Calculated properties

crystal; symmetry; functional; result
tetragonal MnPd₅Al; P4/mmm; DFT (r2SCAN); "shortest Pd–Al bond length 2.48 Å; shortest Mn–Pd bond length 2.76 Å; dNN(Pd–Pd) 2.76 Å"
tetragonal V₈Cr; I4/mmm; rVV10; mean density of states in a window of roughly ±0.2 eV centred on EF 1.632 states/eV per atom
monoclinic Sc₈Zr₂In; C2/m; DFT (r2SCAN); bulk modulus 60.8 GPa
CrTe2; Cmce; r2SCAN+rVV10; "number of 3d electrons per chromium atom in filled states 4.9; DOS-weighted average of E − EF over occupied Cr 3d states -1.79 eV; number of 5s electrons per tellurium atom in filled states 1.8; DOS-weighted average of E − EF over occupied Te 5s states -10.83 eV; number of 5p electrons per tellurium atom in filled states 4.3; DOS-weighted average of E − EF over occupied Te 5p states -2.42 eV"